Calculated properties

TaS4 (C2/c) (T/K = 300) was studied in r²SCAN+rVV10, where its median heat-carrier speed in the most thermally conductive direction equals 3.3 km s⁻¹ and its median phonon lifetime (heat-carrying modes, κ_max direction) equals 18 ps. Ba2Ag(BO3)2 (C2/m) (at 300 K) was studied in DFT (r2SCAN), where its median group velocity v_g of the heat carriers in the most thermally resistive direction equals 1.4 km s⁻¹ and its κ-weighted median phonon lifetime for transport along the least conductive direction equals 7.8 ps.